Within r2SCAN+rVV10 with HSE06 band edges, a tetragonal TaO$_{2}$(110)/trigonal Te(10$\bar{1}$0) Schottky contact (remark: this method failed a lab check: a barrier's change between two metals on one substrate) is found to have an n-type barrier height of 0.478 eV and a p-type barrier height of -0.0663 eV.
cubic Fe$_{2}$IrAl (space group F$\bar{4}$3m, cubic) was studied in r2SCAN meta-GGA, where its plasma frequency equals 5.33 eV, its Fermi-surface rms average of v$_{F}$ equals 4.44 ×10⁵ m/s, its resistivity–mean free path product (ρλ) equals 9.65 ×10⁻¹⁶ Ω m² and its spin polarization P of the electric current equals 47 %.
Within r2SCAN meta-GGA, rhombohedral CrPt$_{2}$Sn$_{4}$ (space group R$\bar{3}$m, rhombohedral) is found to have a worst-axis ρ$_{0λ}$ of 26.4 ×10⁻¹⁶ Ω m² and a spin polarization P of the electric current of 15 %.
tetragonal Sc$_{2}$InAlC (space group P4/mmm, tetragonal) was studied in r2SCAN meta-GGA, where its density of states at the Fermi level equals 0.13 per eV per atom.
orthorhombic ScI$_{3}$ (scandium iodide) (space group Cmcm, orthorhombic) was studied in HSE06+D3, where its ρ equals 4.390 g/cm³, its nearest-neighbor distance averaged over all atoms equals 2.902 Å, its a equals 3.788 Å, its unit-cell edge length b equals 14.16 Å, its unit cell dimension c equals 12.01 Å and its shortest interatomic distance involving Sc equals 2.901 Å. In experiments on ScI3 (R-3), the density is 4.7 g/cm³.
Within r2SCAN meta-GGA, orthorhombic BaTi$_{2}$O$_{5}$ (barium dititanate) (space group Pnma, orthorhombic) (600 K) is found to have an a-axis lattice thermal conductivity of a single 100 nm grain of 1.5 W/m·K, a b-axis κ$_{ph}$ within one 100 nm crystallite of 2.7 W/m·K and a κ$_{L}$ along c in a single 100 nm grain of 2.0 W/m·K.
Ca3SbP (space group Pmma) was studied in r2SCAN+rVV10, where its density of states at the Fermi level equals 0.022 per eV per atom.
Within r2SCAN meta-GGA, Au2SnSb (space group Pmmm) is found to have a calculated band gap including spin-orbit coupling of 0.00 eV.
Within r2SCAN+U, monoclinic CrMoF$_{5}$ (space group P2$_{1}$/c, monoclinic) is found to have an average Cr Bader charge of 1.63 e, an average Mo Bader charge of 2.19 e and an average F Bader charge of -0.76 e.
FeZn2 (space group Cmcm) was studied in r2SCAN meta-GGA, where its electric field gradient V$_{zz}$ at Fe equals 2.02 ×10²¹ V/m² and its η$_{Q}$(Fe) equals 0.47.
PtSi on GaAs(110) was studied in r2SCAN with HSE06 band edges (remark: this method failed a lab check: a barrier's change between two contacts on one III–V crystal; this method failed a lab check: a barrier's change between two nitrides or other such compounds on Si or Ge), where its n-type barrier height equals 0.652 eV and its p-type barrier height equals 0.574 eV.
monoclinic Rb$_{3}$GeSe$_{3}$ (space group C2/c, monoclinic) was studied in r2SCAN+rVV10, where its magnetization M equals 0.00 μB per atom.